Crystal  Symmetry  Case  Functional  E$_{SS}$ − E$_{V}$ (filled surface states) [eV]  Tensile surface stress τ averaged over in-plane directions [N/m]
anatase TiO2  I41/amd  (100) surface, ending in TiO2 over TiO2  r²SCAN  0.22  2.2